{"compound": "ZrGe2O6", "space_group": "C2/c", "system": "holes", "method": "HSE06 with spin–orbit coupling", "900 K Seebeck coefficient when doped to 1e+18 carriers per cubic centimeter [μV/K]": 837, "900 K Seebeck coefficient when doped to 1e+19 carriers per cubic centimeter [μV/K]": 638, "900 K Seebeck coefficient when doped to 1e+20 carriers per cubic centimeter [μV/K]": 440, "900 K Seebeck coefficient when doped to 1e+21 carriers per cubic centimeter [μV/K]": 246}
{"compound": "C4H6Cl10Si4", "space_group": "P-1", "method": "DFT (LDA)", "hole eff. mass (directional harmonic avg.) [m_e]": 1.912}
{"compound": "Ta11 W1", "space_group": "Cmmm, no. 65", "method": "DFT (r2SCAN)", "⟨q_Bader⟩(Ta) [e]": 0.09, "⟨q_Bader⟩(W) [e]": -0.94}
{"compound": "C4 Ge1 Pb2 Si3", "space_group": "I4̄m2, no. 119", "method": "DFT (r2SCAN)", "lowest zone-center optical phonon frequency (negative if imaginary) [cm⁻¹]": 69.49}
{"compound": "Ca2MnO4", "space_group": "Cmce", "method": "r2SCAN+U", "elastic shear modulus [GPa]": 82.4, "Young's modulus (Y) [GPa]": 210, "Poisson ratio": 0.27, "density ρ [g cm⁻³]": 4.10, "bulk modulus [GPa]": 155, "universal anisotropy factor AU": 0.25, "measured": "Ca2MnO4 (K2NiF4 type, I4/mmm): density 4.067 g/cm³ (powder, 298 K, from measured lattice constants, X-ray density)"}
{"compound": "SiSe", "space_group": "Pnma", "method": "r2SCAN+rVV10", "V/N [Å³/atom]": 22}
{"compound": "O1 Ti6", "space_group": "P3̄1c, no. 163", "system": "Ti 2p core electrons, reference: titanium, in space group 194", "method": "DFT (r2SCAN)", "core-electron binding energy (CEBE) measured from the Fermi level [eV]": 453.83, "core-level shift (CLS) [eV]": 0.03, "initial-state contribution to the core-level shift [eV]": 0.00, "BE shift due to core-hole screening [eV]": 0.04}
{"compound": "Bi1 Cl1 Se1", "space_group": "R3m, no. 160", "method": "PET-OMAD-S+D3(BJ) (machine-learned potential)", "V/N [Å³/atom]": 28}
{"compound": "Cl1 O1 Rh1", "space_group": "P6₃mc, no. 186", "method": "hybrid DFT (HSE06)", "theoretical band-gap energy [eV]": 2.1}
{"compound": "ScAl2Ga2N5", "space_group": "R3m", "method": "DFT (r2SCAN)", "hole eff. mass (directional harmonic avg.) [m_e]": 0.739}
{"compound": "CdSb2S4", "space_group": "C2/m", "method": "a fit to the RPA's screening (on r2SCAN's bands)", "screening parameter [Å⁻¹]": 1.19}
{"compound": "Ca3 Ga9 Ni2", "space_group": "Immm, no. 71", "method": "DFT (r2SCAN)", "ωp [eV]": 3.64, "root-mean-square Fermi velocity [×10⁵ m/s]": 5.10, "bulk resistivity × electron mean free path [×10⁻¹⁶ Ω m²]": 20.4, "minimum plasma frequency [eV]": 3.24, "largest intraband plasma frequency [eV]": 4.14, "resistivity × MFP along the best axis [×10⁻¹⁶ Ω m²]": 16.7}
{"compound": "Al19 Co8 Li9(112̄3) slab", "space_group": "P3̄1m, no. 162", "system": "non-spin-polarized", "method": "DFT (r2SCAN)", "specific surface energy [J m-2]": 1.4}
{"compound": "La6 Mn1 Sb2", "space_group": "P6̄2m, no. 189", "method": "r2SCAN+rVV10", "absolute value of eQV_zz/h at the antimony nucleus [MHz]": 22.0, "highest-frequency Sb NQR line [MHz]": 6.59}
{"compound": "Cu2 Hg1 S2 Te2 Zr1", "space_group": "C2, no. 5", "system": "-2.25% axial strain in the [001] direction", "method": "optB88-vdW", "theoretical Eg (direct) [eV]": 0.427}
{"compound": "Ga1 N1", "system": "applied [11̄00]–[112̄0] shear of +2.25%", "method": "DFT (r2SCAN)", "total energy per atom referenced to zero strain [meV/atom]": 2.066, "σ_shear [GPa]": 2.591}